DFT results

Formula; Space group; System; Method; Remark; Result
TlCuCr₄Se₈; F-43m; -; HSE06; -; calculated band gap 0.0 eV
C₈H₁₈BBr₂NO₂; P-1; -; r2SCAN+rVV10; -; "shear modulus 5.2 GPa; Young's modulus 13.3 GPa; Poisson ratio 0.27; density 1.79 g/cm³; hydrostatic bulk modulus 9.4 GPa; universal anisotropy index 1.4"
Cr3(P2O7)2; P21/c; -; r2SCAN+U; -; "mean Bader basin volume (Cr) 8.7 Å³; mean Bader basin volume (P) 2.8 Å³; mean Bader basin volume (O) 14.6 Å³"
film of PrScO₃(101) on ZnSb(100); -; -; r2SCAN+rVV10; -; "work of separation 0.89 J/m²; shortest distance across 1.84 Å; interface dipole -0.97 eV"
Au₉InSb₂; P-3m1; -; WC; -; energy of formation 0.0 eV per atom
amorphous Y44Zr25Al22Hf9 oxide; -; -; r²SCAN; a learned potential made the glass; static dielectric constant 17.585
4H-SiC; -; Si-vacancy-assisted migration of Si-site P, q = -2, unpaired electrons: 1; r²SCAN; this method missed its lab check; migration barrier (within the (0 0 1) plane) 3.36 eV
Fe(SCN)₂; C2/m; -; r2SCAN+rVV10; -; "mean Bader basin volume (Fe) 10.4 Å³; mean Bader basin volume (C) 9.8 Å³; mean Bader basin volume (N) 17.7 Å³; mean Bader basin volume (S) 24.7 Å³"